Simulation summary

When Mg2WB6 in P6/mmm is calculated with r2SCAN meta-GGA, the energy above hull is 0.0 meV/atom, the cohesive energy is 5.68 eV/atom, the states at Fermi level is 0.16 per eV per atom, the unenhanced Sommerfeld coefficient is 3.33 mJ/(mol K²), the density is 6.13 g/cm³ and the formation energy with spin-orbit coupling is -0.278 eV/atom.